First-principles data

r²SCAN run on PtSi (space group P4/nmm) finished: unit cell volume = 58.12 Å³, number of atoms in the cell = 4
PET-OMat-S (machine-learned potential) run on simple cubic elemental tin finished: unit-cell volume = 29.43 Å³, number of atoms in the cell = 1
r²SCAN run on cubic intermetallic NaCaBi (space group F4̄3m, no. 216) finished: cell volume V = 419.3 Å³, number of atoms in the cell = 12, volume per atom = 34.94 Å³
PBEsol run on alpha-lanthanum carbide finished: unit-cell volume = 98.74 Å³, number of atoms in the cell = 6
r²SCAN run on tetragonal strontium palladium platinum germanide Sr₂Pd₃PtGe₄ (space group P4̄m2, no. 115) finished: unit-cell volume (10 atoms) = 197.6 Å³, volume per atom = 19.76 Å³
PBE0 run on AgAl2AsSe2 (space group I-4m2) finished: conventional cell volume = 289.5 Å³, number of formula units Z = 2
HSE06 run on tetragonal intermetallic Sn₃Pb (space group I4̄2d, no. 122) finished: unit-cell volume = 457.9 Å³, number of atoms in the cell = 16
r²SCAN run on Nb4O5 (space group Cmmm) finished: unit cell volume (18 atoms) = 221.8 Å³